r2SCAN+rVV10 shifted to the HSE06 gap gives C14H10FN3O in P-1 a refractive index for 589 nm light polarised at an angle of 45° to the b-axis of 1.53, a refractive index at 589 nm for light polarized at 29° to a of 2.03 and an index of refraction at 589 nm for light polarized 23° from the c-axis of 2.93.
r2SCAN+rVV10 shifted to the HSE06 gap predicts that C12H6Li2O4 in P21/c has an index of refraction at 589 nm for light polarized 30° from the c-axis of 1.65, a refractive index along the b axis at 589 nm of 1.98 and a refractive index at 589 nm for light polarized at 20° to a of 2.36.